Compound, Symmetry, System, Functional, Result
La3BO3N2, Pnma, "(101)-oriented surface, top layer LaN, then O, from the bulk band edges", DFT (r2SCAN), VBM depth below vacuum 3.5 eV
Ac2ZnSnO6, P2_1/c, -, DFT (r2SCAN), enthalpy of formation -2.8 eV/atom
Ba4Pd3Cu, Pmm2, -, DFT (r2SCAN), V/N 31 Å³ per atom
La5Mo2O12, P1, -, r2SCAN+U shifted to the HSE06 gap, long-wavelength refractive index 2.16; high-frequency dielectric constant ε_∞ 4.66; 589 nm refractive index 2.25; long-wavelength Δn 0.152; optical anisotropy Δn (589 nm) 0.207; photon energy hν at the 1 per micron onset of direct absorption 1.82 eV
W0.5V0.5B, Cmcm, random alloy, DFT (r2SCAN), enthalpy of mixing -43.3 meV per atom; regular-solution interaction parameter -0.346 eV per shared site; volumetric mass density 10.98 g/cm³; volume in excess of the Vegard's law prediction 0.5 %
molybdenum dioxide, P6_3/mmc, -, HSE06+D3, net spin moment 0.0 μ_B/atom
Ti5Te4, I4/m, -, r2SCAN+rVV10, volumetric mass density 6.17 g/cm³; ΔE vs. competing phases -73 meV per atom; cohesive energy 4.64 eV/atom; DOS(E_F) 0.49 per eV per atom
VTeSe4, C2/m, "Po-on-Te substitution, 1 in 6", rVV10, electronic DOS in a window of about ±0.4 eV centered on the Fermi energy 0.509 states/eV per atom; spin polarization P close to the Fermi level 68.28 %; net magnetic moment of the simulation cell (spin only) 6.403 μ_B; maximum atom-resolved spin moment 1.343 μ_B